Q: What does r²SCAN+rVV10 give for Ga2TeSe2 (Cc)?
A: The cell volume (20 atoms) is 539.4 Å³.

Q: What does HSEsol give for Ca3WO6 (P21/c, no. 14)?
A: The unit-cell volume (20 atoms) is 250.6 Å³.

Task: estimate the DFT-LDA result for Ba5Ta4O15 (P-3m1, no. 164).
Answer: cell volume 328.6 Å³ and number of atoms in the cell 24

Task: estimate the GFN1-xTB (tight binding) result for In5P2As2Sb (I-4m2, no. 119).
Answer: volume of the unit cell 572.2 Å³, number of atoms in the cell 20 and volume per atom 28.61 Å³